First-principles data

We ran GW (G₀W₀@r²SCAN) on tetragonal YCrO$_4$ [I4$_1$22] and found that its energy separation between the spin-up and spin-down valence band maxima is 2.82 eV, its absolute energy difference between the majority- and minority-spin CBMs is 0.53 eV, its quasiparticle weight at the valence band maximum is 0.65 and its CBM quasiparticle weight Z is 0.66.